Computed values

Ba2LaTaO6 (barium lanthanum tantalum oxide) (R-3) by r2SCAN+D3(BJ) → unit-cell volume (hexagonal axes) 481.7 Å³, number of formula units Z 3, volume per atom 16.06 Å³
Ni7Se6 (nickel selenide) (P-62m) by r2SCAN → unit cell volume 202.4 Å³, number of formula units Z 1, volume per atom 15.57 Å³